DFT results

Sc6Bi3As2Te (C2/m, No. 12) by r2SCAN meta-GGA -> N(E_F) with SOC 0.29 per eV per atom
Fm-3m Rb2O(110) on Pm-3m SrTiO3(110) by r2SCAN+rVV10 with HSE06 band edges -> valence-band offset (Rb2O minus SrTiO3) 2.39 eV, conduction-band offset (Rb2O minus SrTiO3) 1.80 eV
Pbcn Mo2C(010) on P-1 CaGe2O5(010) by r2SCAN+rVV10 with HSE06 band edges (remark: this method failed a lab check: a barrier's change between two metals on one substrate) -> Φ_Bn 1.16 eV, Φ_Bp 3.51 eV
2H-WSe2, tin-for-tungsten substitution (Sn_W) by r2SCAN+rVV10 with HSE06 band edges -> number of unpaired spins in charge state +1 1, number of unpaired spins in charge state -1 1, number of unpaired spins in charge state -2 0.00
Cu3TaTeS3 (R3m) by r2SCAN shifted to the HSE06 gap -> real part of the refractive index at 589 nm with the electric field perpendicular to c 2.79, refractive index n in the crystallographic c direction at λ = 589 nm 2.91
Zr6Pt2C (P21/c, No. 14) by r2SCAN meta-GGA -> worst-axis ρ_0λ 57.8 ×10⁻¹⁶ Ω m²
ordered Hf0.5Zr1.5In (P-3m1, No. 164) by DFT (PBEsol) -> DOS within ~0.4 eV of E_F 1.020 states/eV per atom, Hill-averaged shear modulus G_H 51.06 GPa, modulus of elasticity (Hill average) 132.7 GPa, highest Gamma-point phonon wavenumber of the calculated cell 208.4 cm-1, enthalpy of mixing ΔH_mix from the P63/mmc end members Zr2In and Hf2In -0.018 meV per atom, ν_VRH 0.299
Fe0.25Pb0.75Pt3 (Pm-3m, No. 221), disordered solid solution by r2SCAN meta-GGA -> ΔH_f -0.15 eV atom⁻¹
Pb2As3O6Br (P21/m), electrons by r2SCAN with spin–orbit coupling -> maximum power factor divided by relaxation time at 300 K 6.7 ×10¹⁰ W/(m K² s), maximum power factor divided by relaxation time at 600 K 12 ×10¹⁰ W/(m K² s), maximum power factor divided by relaxation time at 900 K 14 ×10¹⁰ W/(m K² s)
ordered SbTe0.5Se2.5 (Cmcm, No. 63) by r2SCAN+rVV10 -> mean Bader atomic volume of antimony 23.2 Å^3, mean Bader atomic volume of tellurium 25.2 Å^3, mean Bader atomic volume of selenium 34.3 Å^3
CaCoN (P42/mmc) by DFT (PBEsol) -> D_calc 4.38 g/cm³, decomposition energy ΔE_d (compound minus competing phases) -56 meV per atom, density of states at the Fermi energy 0.27 per eV per atom
In3Al5N8 (Cm), neutral In vacancy (site 3 of 3), 48-atom cell by r2SCAN meta-GGA -> net μ_spin per cell 3 μB, maximum local spin moment 0.601 μB